Simulation summary

## CuGaBrCl3 in P1, No. 1, at 300 K
r²SCAN+rVV10 results
median heat-carrier MFP: 15 nm
v_median of heat-carrying phonons: 1.7 km/s
median relaxation time τ of the heat carriers: 8.3 ps

## Ba2TmInSe5 in Cmc2_1, No. 36, at 300 K
r²SCAN+rVV10 results
median heat-carrier MFP: 24 nm
v_median of heat-carrying phonons: 1.6 km/s
median relaxation time τ of the heat carriers: 14 ps